Y-Cd-Ag compound Y10CdAg [Pmmm] | PET-MAD-S 1.6 (machine-learned potential) | energy relative to the I4/mmm order: 0.162 meV/atom